{"formula": "monoclinic KUBr₆", "sg": "Cc", "xc": "r2SCAN+rVV10", "size of the spin moment per uranium atom with spin-orbit interaction included [μ_B]": 1.09}
{"formula": "cubic TiCoNiGa", "sg": "F4̄3m", "xc": "r2SCAN", "remark": "metallic, and in good metals electrons carry most of the heat", "bulk modulus divided by modulus of rigidity": 1.84, "compressional wave velocity [km/s]": 6.29, "transverse elastic wave velocity vt [km/s]": 3.53, "Debye-averaged speed of sound [km/s]": 3.93, "characteristic Debye temperature Θ [K]": 505, "amorphous limit of the lattice thermal conductivity [W m⁻¹ K⁻¹]": 1.4}
{"formula": "triclinic Ga₃Al₅As₄Sb₄", "sg": "P1", "case": "Ti substituting for Al (site 1 of 5), sublattice concentration 1/10", "xc": "PBEsol", "unit cell dimension a [Å]": 4.181, "unit-cell parameter b [Å]": 9.379, "unit-cell edge length c [Å]": 11.08, "average nearest-neighbor distance at the 4-coordinate dopant site [Å]": 2.603, "relative change in volume per atom [%]": 0.153}
{"formula": "CrAl3", "sg": "Pm-3m", "xc": "r2SCAN", "E_form [eV/atom]": -0.17, "measured": "CrAl3 (phase not stated): formation enthalpy = -12 kcal/mol (298 K)"}
{"formula": "tetragonal Y₆ScIn", "sg": "P4/mmm", "xc": "r2SCAN", "elastic stiffness constant C11 [GPa]": 69.8, "elastic stiffness constant C12 [GPa]": 33.6, "elastic stiffness constant C13 [GPa]": 34.0, "elastic stiffness constant C33 [GPa]": 70.4, "elastic stiffness constant C44 [GPa]": 36.8, "elastic stiffness constant C66 [GPa]": 31.1}
{"formula": "hexagonal Zr₅ZnSb₃", "sg": "P6₃/mcm", "xc": "PBEsol + SOC", "resistivity ρa at room temperature [uOhm cm]": 61, "ρc(300 K) [uOhm cm]": 38}
{"formula": "rhombohedral K₄BaI₆", "sg": "R3̄c", "case": "(112̄0) slab", "xc": "r2SCAN+rVV10", "surface energy [J/m²]": 0.14}
{"formula": "BaSnO₃/BaZrO₃ heterojunction, strained to BaSnO₃ (001)", "xc": "a dielectric-dependent hybrid + SOC", "band offset VBM(BaSnO₃) − VBM(BaZrO₃) [eV]": -0.110, "calculated band gap Eg of BaSnO₃ [eV]": 3.03, "calculated band gap Eg of BaZrO₃ [eV]": 5.26}
{"formula": "hexagonal V₃Re₄N₅", "sg": "P6̄m2", "case": "(0001) slab", "xc": "PBEsol", "surface energy [J/m²]": 1.46}
{"formula": "tetragonal SrY₃Te₄", "sg": "I4/mmm", "xc": "r2SCAN", "optical transmission window width above the lowest-energy plasmon [eV]": 0.00, "width of the energy window where the principal components of Re ε differ in sign [eV]": 0.00, "CIELAB chroma C*ab": 32, "lightness in CIE L*a*b* colour space": 37, "a* value": 29, "b*": -13}
{"formula": "K3Ce3HgSe8", "sg": "C2/m", "xc": "r2SCAN+rVV10", "5d-projected local density of states at the Fermi level per eV per cerium atom": 0.003, "4f-projected local density of states at the Fermi level per eV per cerium atom": 3.69, "5d-projected local density of states at the Fermi level per eV per mercury atom": 0.001, "4p-projected local density of states at the Fermi level per eV per selenium atom": 0.005}
{"formula": "hexagonal LaCuGe", "sg": "P6₃/mmc", "xc": "r2SCAN", "ωp [eV]": 1.86, "Fermi velocity vF (rms) [×10⁵ m/s]": 3.85, "bulk resistivity × electron mean free path [×10⁻¹⁶ Ω m²]": 62.3, "minimum plasma energy ħω_p [eV]": 1.03, "highest plasma frequency ωp in any direction [eV]": 2.16, "resistivity–mean free path product along the best axis [×10⁻¹⁶ Ω m²]": 48.1}
{"formula": "C2H9N4O4PS", "sg": "P-1", "xc": "r2SCAN+rVV10 shifted to the HSE06 gap", "direct absorption onset at α = 1 μm⁻¹ [eV]": 4.63, "calculated absorption onset relative to the band gap [eV]": 0.10, "direct absorption onset at α = 10 μm⁻¹ [eV]": 4.77, "589 nm absorption coefficient due to k-conserving transitions [per μm]": 0.00, "ideal solar conversion efficiency of a 0.5 micron thick PV cell without phonon-assisted absorption [%]": 0.0}
{"formula": "triclinic TaNb₄VC₃", "sg": "P1", "case": "neutral missing C atom (next to 4 Nb and 2 Ta), 36-atom supercell", "xc": "r2SCAN+D3(BJ)-ATM", "remark": "doubtful: the average over energy may be far from the value at the Fermi level itself, and can even change the other way", "density of states within about 0.4 eV of the Fermi energy [states/eV per atom]": 0.464}
{"formula": "rhombohedral Cd₃SnBr₈", "sg": "R3̄m", "xc": "r2SCAN+rVV10 shifted to the HSE06 gap", "long-wavelength limit of the optical refractive index n∞": 2.08, "ε∞": 4.34, "refractive index at a wavelength of 589 nm": 2.16, "long-wavelength Δn": 0.053, "589 nm birefringence": 0.059, "Vd": 18}
{"formula": "hexagonal Lu₂Se", "sg": "P6₃/mmc", "xc": "r2SCAN", "largest atom-resolved magnetic moment [μ_B]": 0.20, "magnetization [T]": 0.19, "unsigned degree of spin polarisation at EF [%]": 53, "magnetic energy difference ΔE = E_other − EFM (lowest-energy other order) [meV per magnetic atom]": 6}